Compound; Space group; Method; Result
Sn3HgCs2Se8; P212121; DFT-HSE06; volume of the conventional unit cell (Z = 4) 2078 Å³
BaLaMgRuO6; F-43m; DFT-r2SCAN; "unit cell volume 503.2 Å³; number of formula units Z 4"
L12 Pd3V; -; MEAM (force field); unit cell volume (Z = 1) 57.93 Å³
InBi4Se7; R-3m; r2SCAN+rVV10; "unit cell volume (hexagonal axes) 2098 Å³; number of formula units Z 6"
Na2SeO; P-6m2; BLYP; volume of the conventional unit cell (Z = 2) 164.6 Å³
CaBaSe2; P63/mmc; SCAN+rVV10; "unit cell volume 244.1 Å³; number of formula units Z 2; volume per atom 30.52 Å³"
VTlBr3; P63/mmc; r2SCAN+U; "cell volume V 295.3 Å³; number of formula units Z 2"
Ag2W5; C2/m; EAM (force field); "volume of the conventional unit cell 233.5 Å³; number of atoms in the cell 14"